Simulation summary

monoclinic Zn3GeTe2F6 in C2, monoclinic / r²SCAN / largest thickness-shear coupling k²: 6.8 % / highest e_31,f under substrate clamping: 0.45 C/m2 / maximum harvesting FOM (e_31,f)²/(ε_0ε_r): 2.4 GPa
rhombohedral NbFeMn2O6 in R3, rhombohedral / r2SCAN+U and HSE06 / largest thickness-shear coupling k²: 17.7 % / highest e_31,f under substrate clamping: 1.75 C/m2 / maximum harvesting FOM (e_31,f)²/(ε_0ε_r): 11.3 GPa
tetragonal Bi4Ni4Ti3 in I-42m, tetragonal / r²SCAN / largest thickness-shear coupling k²: 2.2 % / highest e_31,f under substrate clamping: 0.64 C/m2 / maximum harvesting FOM (e_31,f)²/(ε_0ε_r): 1.6 GPa
Mg2TiSnO6 in R3 / r²SCAN / largest thickness-shear coupling k²: 7.7 % / highest e_31,f under substrate clamping: 1.01 C/m2 / maximum harvesting FOM (e_31,f)²/(ε_0ε_r): 6.7 GPa
Tb3Cu3Sb4 in I-43d / r²SCAN / largest thickness-shear coupling k²: 3.1 % / highest e_31,f under substrate clamping: 0.74 C/m2 / maximum harvesting FOM (e_31,f)²/(ε_0ε_r): 2.0 GPa
tetragonal NbRhO4 in I41md, tetragonal / r²SCAN / largest thickness-shear coupling k²: 4.0 % / highest e_31,f under substrate clamping: 1.71 C/m2 / maximum harvesting FOM (e_31,f)²/(ε_0ε_r): 8.3 GPa
melilite-type Be2Gd2GeO7 / r2SCAN and HSE06 / largest thickness-shear coupling k²: 0.6 % / highest e_31,f under substrate clamping: 0.26 C/m2 / maximum harvesting FOM (e_31,f)²/(ε_0ε_r): 0.62 GPa
hexagonal Sn3Sr2O8 in P63mc, hexagonal / r²SCAN / largest thickness-shear coupling k²: 3.8 % / highest e_31,f under substrate clamping: 0.42 C/m2 / maximum harvesting FOM (e_31,f)²/(ε_0ε_r): 2.7 GPa
Cu2MgSnS4 in I-42m / r²SCAN / largest thickness-shear coupling k²: 2.4 % / highest e_31,f under substrate clamping: 0.28 C/m2 / maximum harvesting FOM (e_31,f)²/(ε_0ε_r): 0.9 GPa